Task: estimate the r2SCAN meta-GGA result for the 193Ir Mössbauer spectrum of YHf$_4$Ir$_5$ (space group P4/mmm).
Answer: mean isomer shift against Ir metal 1.26 mm/s

Task: estimate the r2SCAN meta-GGA result for the 193Ir Mössbauer spectrum of MgTi$_4$Ir$_5$ (space group P4/mmm).
Answer: mean isomer shift against Ir metal 1.14 mm/s

Task: estimate the r2SCAN meta-GGA result for the 193Ir Mössbauer spectrum of Ti$_2$MnIr$_2$CuGa$_2$ (space group P$\bar{4}$m2).
Answer: mean isomer shift against Ir metal 0.79 mm/s

Q: What does r2SCAN meta-GGA give for the 193Ir Mössbauer spectrum of Ir$_{11}$Zn$_6$B$_5$ (space group Pmm2)?
A: The mean isomer shift against Ir metal is -0.58 mm/s.